Computed values

r2SCAN gives NdPd3S4 (Pm-3n) an absorption cross section per particle volume (C_abs/V) for a small sphere immersed in water, 400 to 700 nm of 15 μm²/μm³ and an absorption cross section per particle volume (C_abs/V) for a small sphere immersed in water, 700 to 1350 nm of 4.2 μm²/μm³. r2SCAN with spin–orbit coupling predicts that TlScSnCl6 (P312) has a r²SCAN bandgap including SOC of 3.08 eV. r2SCAN gives TlYbZnCl7 (Cm) (remark: the magnetic order is undecided) a site magnetic moment (max.) of 0.65 Bohr magnetons and a μ_0M_s of 0.00 T. r2SCAN gives Si(001)/SiO2 interface with interstitial Ni, graded model (impurity sheet density 1.69×10¹⁴ cm⁻²) (remark: an idealized interface; this method failed its lab check) an interface segregation energy E_seg with respect to bulk Si of -0.18 eV and a dopant-induced potential step at the SiO2/Si interface (positive when SiO2 bands rise relative to Si) of -0.01 eV.